First-principles data

Q: What does r2SCAN give for CoNi5Ti2 (Pbam, No. 55)?
A: The volume of the unit cell (16 atoms) is 181.8 Å³.

Task: estimate the r2SCAN result for Sr3BiO6 (R-3).
Answer: unit-cell volume (hexagonal axes, 60 atoms) 1049 Å³ and volume per atom 17.48 Å³

Q: What does r2SCAN+rVV10 give for AcBr6Fr2Na (Fm-3m, No. 225)?
A: The volume of the unit cell is 1585 Å³ and the number of atoms in the cell is 40.

Q: What does r2SCAN0 give for Lu8O24VY7 (P-3m1, No. 164)?
A: The cell volume V (Z = 1) is 569.2 Å³ and the volume per atom is 14.23 Å³.

Q: What does r2SCAN give for Ag4BC3 (P-6m2)?
A: The unit cell volume (Z = 1) is 110.4 Å³.

Task: estimate the r2SCAN result for C2ErW (R-3m, No. 166).
Answer: volume of the conventional unit cell (hexagonal axes, 12 atoms) 146.4 Å³

Q: What does r2SCAN+U give for CoO4V (C2/m, No. 12)?
A: The unit cell volume (Z = 4) is 254.6 Å³.

Task: estimate the PET-OMat-S (machine-learned potential) result for Ti4Au (Fmmm).
Answer: cell volume V (Z = 4) 344.1 Å³